Calculated properties

| Compound | Symmetry | Functional | Remark | Magnetic moment per formula unit [μB] |
|---|---|---|---|---|
| monoclinic Cu2VSeO3 | Cm, no. 8 | rev-vdW-DF2 | another spin order may be lower | 0.85 |
| rhombohedral Li3IrAl4 | R3m, no. 160 | r²SCAN | - | 0.00 |
| Ca3Sb4O13 | R3m | r²SCAN | - | 0.00 |
| orthorhombic HfZr2VS8 | C222, no. 21 | PBEsol+SOC | another spin order may be lower | 0.95 |
| orthorhombic Fe3NiB2 | Fmm2, no. 42 | r²SCAN | - | 7.39 |
| monoclinic La7Pt5 | C2/m, no. 12 | r²SCAN | - | 0.00 |
| orthorhombic GaNbWO6 | Pbcn, no. 60 | r²SCAN | - | 0.00 |
| Mn2IrCoGe2 | P-6m2 | LDA | another spin order may be lower | 5.67 |
| tetragonal dicobalt boride | I4/mcm, no. 140 | GGA-PBEsol | - | 1.79 |
| trigonal LaAlWO6 | P312, no. 149 | r²SCAN | - | 0.00 |
| CaBe(CO3)2 | C2 | HSEsol | - | 0.00 |
| Re2MnB2 | Immm | r²SCAN | the magnetic order is undecided | 1.6 |